DFT results

Within SevenNet-0 (machine-learned potential), TiPdAu [I4mm] is found to have a volume of the conventional unit cell of 98.39 Å³, a number of formula units Z of 2 and a volume per atom of 16.40 Å³.
Within WC, La4Ag2O [I4/mmm] is found to have a unit cell volume (Z = 2) of 372.9 Å³.
ZrWMo [Imma] was studied in r2SCAN meta-GGA, where its volume of the unit cell (Z = 4) equals 220.3 Å³.
Mn2VAl [P4/mmm] was studied in r2SCAN meta-GGA, where its unit cell volume equals 56.04 Å³ and its number of formula units Z equals 1.
B1 YN was studied in DFT (PBEsol), where its unit cell volume equals 115.0 Å³, its number of atoms in the cell equals 8 and its volume per atom equals 14.37 Å³.
YOCl [R-3m] was studied in r2SCAN meta-GGA, where its unit cell volume (hexagonal axes) equals 358.9 Å³ and its number of atoms in the cell equals 18.
Within r2SCAN+rVV10, β-Co is found to have a cell volume (4 atoms) of 42.92 Å³.
Mg2Zn2STeSe2 [Pmm2] was studied in r2SCAN meta-GGA, where its unit-cell volume (8 atoms) equals 200.8 Å³ and its volume per atom equals 25.10 Å³.
HfNi2P2 [P-3m1] was studied in r2SCAN meta-GGA, where its conventional cell volume (Z = 1) equals 70.50 Å³.
Within PBE+D3(BJ), ScAsSe2Te [R3m] is found to have a cell volume (hexagonal axes) of 360.3 Å³ and a number of formula units Z of 3.
Within r2SCAN meta-GGA, Ni18SiSb17 [P-62m] is found to have a conventional cell volume of 607.0 Å³ and a number of formula units Z of 1.
Within r2SCAN+D4, Y2GeI2 [R-3m] is found to have a unit cell volume (hexagonal axes, Z = 3) of 494.3 Å³.
PbBiO2Br [Cmcm] was studied in r2SCANh, where its volume of the conventional unit cell (Z = 4) equals 415.0 Å³ and its volume per atom equals 20.75 Å³.
BaIr2Cu [Cm] was studied in DFT (PBEsol), where its unit cell volume equals 177.5 Å³ and its number of formula units Z equals 2.
ordered ScSn0.5Ge0.5 [Imma] was studied in r2SCAN meta-GGA, where its volume of the conventional unit cell equals 342.2 Å³ and its number of atoms in the cell equals 16.
BaSiO3 [Pnma] was studied in DFT (PBE), where its volume of the unit cell (20 atoms) equals 333.0 Å³ and its volume per atom equals 16.65 Å³.
Within EAM (force field), Mg3Al [Fmmm] is found to have a unit cell volume of 336.4 Å³ and a number of formula units Z of 4.
Zr3Ir2PdAl3 [P-62m] was studied in r2SCAN meta-GGA, where its unit cell volume (Z = 1) equals 156.7 Å³.
Within r2SCAN meta-GGA, YCu3Al4O12 [Ia-3] is found to have a unit-cell volume of 1707 Å³ and a number of atoms in the cell of 160.
rock-salt MgS [Fm-3m] was studied in HSEsol, where its unit cell volume equals 137.9 Å³ and its number of formula units Z equals 4.
Within PET-OMat-S+D3(BJ) (machine-learned potential), Janus SnSSe [P3m1] is found to have a unit cell volume of 72.76 Å³ and a number of atoms in the cell of 3.
Sn2GeSi5 [Pmm2] was studied in r2SCAN meta-GGA, where its unit cell volume equals 189.9 Å³, its number of formula units Z equals 1 and its volume per atom equals 23.73 Å³.
Within DFT (PBEsol), TiBiFe2O6 [R3] is found to have a cell volume V (hexagonal axes) of 338.0 Å³, a number of formula units Z of 3 and a volume per atom of 11.27 Å³.
K2HfTeO6 [Fm-3m] was studied in DFT (PBEsol), where its unit cell volume (40 atoms) equals 511.7 Å³ and its volume per atom equals 12.79 Å³.
CuTiO2 [R-3m] was studied in DFT (PBEsol), where its cell volume V (hexagonal axes) equals 131.5 Å³ and its number of atoms in the cell equals 12.
Au2RuSe3 [Pm] was studied in r2SCAN+rVV10, where its unit cell volume (78 atoms) equals 1557 Å³.
TiMoRh3Co3 [P-4m2] was studied in DFT (PBEsol), where its unit cell volume equals 99.75 Å³ and its number of atoms in the cell equals 8.
Within DFT (PBEsol), WTiC2 [Amm2] is found to have a unit cell volume (16 atoms) of 165.7 Å³.
Zr2Te [Pnma] was studied in r2SCAN meta-GGA, where its volume of the unit cell (36 atoms) equals 829.4 Å³.
Within optB86b-vdW, AcMgSb2 [Pbcm] is found to have a conventional cell volume of 479.4 Å³ and a number of formula units Z of 4.
YLu2Au3 [P4/mmm] was studied in optB88-vdW, where its volume of the conventional unit cell equals 131.4 Å³, its number of formula units Z equals 1 and its volume per atom equals 21.89 Å³.
Within r2SCAN meta-GGA, Hf2ZrTi2Os5Ir5Al5 [C2] is found to have a volume of the conventional unit cell of 595.6 Å³, a number of formula units Z of 2 and a volume per atom of 14.89 Å³.